Calculated properties

compound & space group & theory & energy cost of selenium loss to the elemental solid [eV per Se atom] \\
\hline
BiTlSe$_{2}$ & R$\bar{3}$m, #166 & r2SCAN+rVV10 & 0.91 \\